Crystal	Symmetry	Theory	Result
Ca2Ir3In5	Cmc21	r2SCAN meta-GGA	Drude plasma frequency 3.21 eV; √⟨v_F²⟩ 4.47 ×10⁵ m/s; bulk resistivity × electron mean free path 22.2 ×10⁻¹⁶ Ω m²; smallest principal plasma frequency 1.88 eV; max. plasma freq. 4.15 eV; product of bulk resistivity and mean free path (ρ0λ) along the optimal axis 13.1 ×10⁻¹⁶ Ω m²
Ca2CoNi3Ge4	P-4m2	r2SCAN meta-GGA	Drude plasma frequency 3.54 eV; √⟨v_F²⟩ 4.25 ×10⁵ m/s; bulk resistivity × electron mean free path 17.4 ×10⁻¹⁶ Ω m²; smallest principal plasma frequency 2.65 eV; max. plasma freq. 3.91 eV; product of bulk resistivity and mean free path (ρ0λ) along the optimal axis 14.2 ×10⁻¹⁶ Ω m²
Ba2MgAu2	Ibam	r2SCAN meta-GGA	Drude plasma frequency 2.06 eV; √⟨v_F²⟩ 3.26 ×10⁵ m/s; bulk resistivity × electron mean free path 41.4 ×10⁻¹⁶ Ω m²; smallest principal plasma frequency 1.86 eV; max. plasma freq. 2.19 eV; product of bulk resistivity and mean free path (ρ0λ) along the optimal axis 37.5 ×10⁻¹⁶ Ω m²
Zr2TiNi2Pd2As4	Pm	r2SCAN meta-GGA	Drude plasma frequency 0.91 eV; √⟨v_F²⟩ 2.15 ×10⁵ m/s; bulk resistivity × electron mean free path 134 ×10⁻¹⁶ Ω m²; smallest principal plasma frequency 0.63 eV; max. plasma freq. 1.13 eV; product of bulk resistivity and mean free path (ρ0λ) along the optimal axis 85.2 ×10⁻¹⁶ Ω m²
SrGa3	P6_3/mmc	r2SCAN meta-GGA	Drude plasma frequency 5.08 eV; √⟨v_F²⟩ 6.79 ×10⁵ m/s; bulk resistivity × electron mean free path 13.9 ×10⁻¹⁶ Ω m²; smallest principal plasma frequency 3.66 eV; max. plasma freq. 7.11 eV; product of bulk resistivity and mean free path (ρ0λ) along the optimal axis 8.00 ×10⁻¹⁶ Ω m²
La5Cu19P12	P-62m	r2SCAN meta-GGA	Drude plasma frequency 1.69 eV; √⟨v_F²⟩ 2.46 ×10⁵ m/s; bulk resistivity × electron mean free path 46.5 ×10⁻¹⁶ Ω m²; smallest principal plasma frequency 1.43 eV; max. plasma freq. 2.11 eV; product of bulk resistivity and mean free path (ρ0λ) along the optimal axis 29.9 ×10⁻¹⁶ Ω m²
indium antimony telluride	Immm	r2SCAN+rVV10	Drude plasma frequency 5.82 eV; √⟨v_F²⟩ 11.7 ×10⁵ m/s; bulk resistivity × electron mean free path 17.3 ×10⁻¹⁶ Ω m²; smallest principal plasma frequency 5.45 eV; max. plasma freq. 6.29 eV; product of bulk resistivity and mean free path (ρ0λ) along the optimal axis 14.8 ×10⁻¹⁶ Ω m²
Pd12CuAu6	R-3	r2SCAN meta-GGA	Drude plasma frequency 3.97 eV; √⟨v_F²⟩ 3.69 ×10⁵ m/s; bulk resistivity × electron mean free path 15.4 ×10⁻¹⁶ Ω m²; smallest principal plasma frequency 3.46 eV; max. plasma freq. 4.83 eV; product of bulk resistivity and mean free path (ρ0λ) along the optimal axis 10.9 ×10⁻¹⁶ Ω m²
Hf5Al11	P4mm	r2SCAN meta-GGA	Drude plasma frequency 3.54 eV; √⟨v_F²⟩ 5.10 ×10⁵ m/s; bulk resistivity × electron mean free path 21.1 ×10⁻¹⁶ Ω m²; smallest principal plasma frequency 1.97 eV; max. plasma freq. 4.11 eV; product of bulk resistivity and mean free path (ρ0λ) along the optimal axis 15.8 ×10⁻¹⁶ Ω m²
Mn3FeCo4	P4/mmm	r2SCAN meta-GGA	Drude plasma frequency 4.02 eV; √⟨v_F²⟩ 3.40 ×10⁵ m/s; bulk resistivity × electron mean free path 12.4 ×10⁻¹⁶ Ω m²; smallest principal plasma frequency 4.01 eV; max. plasma freq. 4.05 eV; product of bulk resistivity and mean free path (ρ0λ) along the optimal axis 11.8 ×10⁻¹⁶ Ω m²
Fr4RbHg3F12	Im-3m	r2SCAN meta-GGA	Drude plasma frequency 0.89 eV; √⟨v_F²⟩ 1.54 ×10⁵ m/s; bulk resistivity × electron mean free path 108 ×10⁻¹⁶ Ω m²; transport spin polarization -100 %
ScTi2Mn9	R-3m	r2SCAN meta-GGA	Drude plasma frequency 2.23 eV; √⟨v_F²⟩ 2.46 ×10⁵ m/s; bulk resistivity × electron mean free path 25.8 ×10⁻¹⁶ Ω m²; smallest principal plasma frequency 1.94 eV; max. plasma freq. 2.36 eV; product of bulk resistivity and mean free path (ρ0λ) along the optimal axis 23.1 ×10⁻¹⁶ Ω m²
V4W2Zn3C3	C2/c	r2SCAN meta-GGA	Drude plasma frequency 2.97 eV; √⟨v_F²⟩ 3.19 ×10⁵ m/s; bulk resistivity × electron mean free path 19.1 ×10⁻¹⁶ Ω m²; smallest principal plasma frequency 2.34 eV; max. plasma freq. 3.27 eV; product of bulk resistivity and mean free path (ρ0λ) along the optimal axis 16.1 ×10⁻¹⁶ Ω m²
Mg8IrPt2	C2/m	r2SCAN meta-GGA	Drude plasma frequency 5.18 eV; √⟨v_F²⟩ 7.37 ×10⁵ m/s; bulk resistivity × electron mean free path 14.5 ×10⁻¹⁶ Ω m²; smallest principal plasma frequency 4.43 eV; max. plasma freq. 5.59 eV; product of bulk resistivity and mean free path (ρ0λ) along the optimal axis 12.5 ×10⁻¹⁶ Ω m²
V2CoIr9	P4/mmm	r2SCAN meta-GGA	Drude plasma frequency 4.66 eV; √⟨v_F²⟩ 4.48 ×10⁵ m/s; bulk resistivity × electron mean free path 11.2 ×10⁻¹⁶ Ω m²; smallest principal plasma frequency 3.29 eV; max. plasma freq. 5.21 eV; product of bulk resistivity and mean free path (ρ0λ) along the optimal axis 8.79 ×10⁻¹⁶ Ω m²
MgZrSn	Pnma	r2SCAN meta-GGA	Drude plasma frequency 2.29 eV; √⟨v_F²⟩ 3.45 ×10⁵ m/s; bulk resistivity × electron mean free path 35.5 ×10⁻¹⁶ Ω m²; smallest principal plasma frequency 1.94 eV; max. plasma freq. 2.50 eV; product of bulk resistivity and mean free path (ρ0λ) along the optimal axis 31.7 ×10⁻¹⁶ Ω m²
Y3RhPt2In2Sn	Amm2	r2SCAN meta-GGA	Drude plasma frequency 3.57 eV; √⟨v_F²⟩ 3.96 ×10⁵ m/s; bulk resistivity × electron mean free path 17.5 ×10⁻¹⁶ Ω m²; smallest principal plasma frequency 2.79 eV; max. plasma freq. 4.57 eV; product of bulk resistivity and mean free path (ρ0λ) along the optimal axis 10.4 ×10⁻¹⁶ Ω m²
Ti2MnNiPd2Al2	P-4m2	r2SCAN meta-GGA	Drude plasma frequency 3.53 eV; √⟨v_F²⟩ 3.78 ×10⁵ m/s; bulk resistivity × electron mean free path 15.4 ×10⁻¹⁶ Ω m²; smallest principal plasma frequency 3.48 eV; max. plasma freq. 3.64 eV; product of bulk resistivity and mean free path (ρ0λ) along the optimal axis 14.5 ×10⁻¹⁶ Ω m²
La3NiCu	C2/m	r2SCAN meta-GGA	Drude plasma frequency 2.78 eV; √⟨v_F²⟩ 2.90 ×10⁵ m/s; bulk resistivity × electron mean free path 19.6 ×10⁻¹⁶ Ω m²; smallest principal plasma frequency 2.21 eV; max. plasma freq. 3.13 eV; product of bulk resistivity and mean free path (ρ0λ) along the optimal axis 16.0 ×10⁻¹⁶ Ω m²
MgPt3Si2	C2/m	r2SCAN meta-GGA	Drude plasma frequency 3.53 eV; √⟨v_F²⟩ 5.17 ×10⁵ m/s; bulk resistivity × electron mean free path 22.4 ×10⁻¹⁶ Ω m²; smallest principal plasma frequency 1.98 eV; max. plasma freq. 4.32 eV; product of bulk resistivity and mean free path (ρ0λ) along the optimal axis 15.1 ×10⁻¹⁶ Ω m²
Sr2Pt3ZnGa4	P-4m2	r2SCAN meta-GGA	Drude plasma frequency 4.83 eV; √⟨v_F²⟩ 6.26 ×10⁵ m/s; bulk resistivity × electron mean free path 13.7 ×10⁻¹⁶ Ω m²; smallest principal plasma frequency 3.41 eV; max. plasma freq. 5.40 eV; product of bulk resistivity and mean free path (ρ0λ) along the optimal axis 10.8 ×10⁻¹⁶ Ω m²
Ti2Pd	Cmcm	r2SCAN meta-GGA	Drude plasma frequency 2.26 eV; √⟨v_F²⟩ 1.99 ×10⁵ m/s; bulk resistivity × electron mean free path 21.4 ×10⁻¹⁶ Ω m²; smallest principal plasma frequency 1.69 eV; max. plasma freq. 2.52 eV; product of bulk resistivity and mean free path (ρ0λ) along the optimal axis 17.2 ×10⁻¹⁶ Ω m²
NiPTe	Pmn21	r2SCAN meta-GGA	Drude plasma frequency 4.51 eV; √⟨v_F²⟩ 5.13 ×10⁵ m/s; bulk resistivity × electron mean free path 13.1 ×10⁻¹⁶ Ω m²; smallest principal plasma frequency 4.22 eV; max. plasma freq. 4.68 eV; product of bulk resistivity and mean free path (ρ0λ) along the optimal axis 12.4 ×10⁻¹⁶ Ω m²
Ba3Th2UN6	C2/m	r2SCAN meta-GGA	Drude plasma frequency 2.33 eV; √⟨v_F²⟩ 4.35 ×10⁵ m/s; bulk resistivity × electron mean free path 40.8 ×10⁻¹⁶ Ω m²; smallest principal plasma frequency 1.99 eV; max. plasma freq. 2.64 eV; product of bulk resistivity and mean free path (ρ0λ) along the optimal axis 33.4 ×10⁻¹⁶ Ω m²
Ba2Mg4In3Al	P-4m2	r2SCAN meta-GGA	Drude plasma frequency 4.39 eV; √⟨v_F²⟩ 6.22 ×10⁵ m/s; bulk resistivity × electron mean free path 16.5 ×10⁻¹⁶ Ω m²; smallest principal plasma frequency 3.78 eV; max. plasma freq. 4.66 eV; product of bulk resistivity and mean free path (ρ0λ) along the optimal axis 14.7 ×10⁻¹⁶ Ω m²
Ca2Pd4Al3	Cmce	r2SCAN meta-GGA	Drude plasma frequency 3.74 eV; √⟨v_F²⟩ 4.98 ×10⁵ m/s; bulk resistivity × electron mean free path 18.8 ×10⁻¹⁶ Ω m²; smallest principal plasma frequency 3.35 eV; max. plasma freq. 3.97 eV; product of bulk resistivity and mean free path (ρ0λ) along the optimal axis 16.4 ×10⁻¹⁶ Ω m²
CaNiAs	P6_3/mmc	r2SCAN meta-GGA	Drude plasma frequency 4.61 eV; √⟨v_F²⟩ 5.10 ×10⁵ m/s; bulk resistivity × electron mean free path 13.8 ×10⁻¹⁶ Ω m²; smallest principal plasma frequency 1.76 eV; max. plasma freq. 5.51 eV; product of bulk resistivity and mean free path (ρ0λ) along the optimal axis 10.1 ×10⁻¹⁶ Ω m²
Fe2Ni3Ir2	C2/m	r2SCAN meta-GGA	Drude plasma frequency 3.60 eV; √⟨v_F²⟩ 2.64 ×10⁵ m/s; bulk resistivity × electron mean free path 11.9 ×10⁻¹⁶ Ω m²; smallest principal plasma frequency 3.25 eV; max. plasma freq. 3.98 eV; product of bulk resistivity and mean free path (ρ0λ) along the optimal axis 9.86 ×10⁻¹⁶ Ω m²
Ba2Cu6P5	I4/mmm	r2SCAN meta-GGA	Drude plasma frequency 4.12 eV; √⟨v_F²⟩ 5.14 ×10⁵ m/s; bulk resistivity × electron mean free path 15.6 ×10⁻¹⁶ Ω m²; smallest principal plasma frequency 2.20 eV; max. plasma freq. 4.80 eV; product of bulk resistivity and mean free path (ρ0λ) along the optimal axis 11.7 ×10⁻¹⁶ Ω m²
CsHg2F8	Immm	r2SCAN meta-GGA	Drude plasma frequency 1.43 eV; √⟨v_F²⟩ 2.82 ×10⁵ m/s; bulk resistivity × electron mean free path 67.3 ×10⁻¹⁶ Ω m²; smallest principal plasma frequency 0.04 eV; max. plasma freq. 2.48 eV; product of bulk resistivity and mean free path (ρ0λ) along the optimal axis 22.5 ×10⁻¹⁶ Ω m²
V3WMo4	P4/mmm	r2SCAN meta-GGA	Drude plasma frequency 7.27 eV; √⟨v_F²⟩ 7.62 ×10⁵ m/s; bulk resistivity × electron mean free path 7.49 ×10⁻¹⁶ Ω m²; smallest principal plasma frequency 7.11 eV; max. plasma freq. 7.56 eV; product of bulk resistivity and mean free path (ρ0λ) along the optimal axis 6.94 ×10⁻¹⁶ Ω m²
Mg2RhAg	Fm-3m	r2SCAN meta-GGA	Drude plasma frequency 6.65 eV; √⟨v_F²⟩ 8.59 ×10⁵ m/s; bulk resistivity × electron mean free path 9.98 ×10⁻¹⁶ Ω m²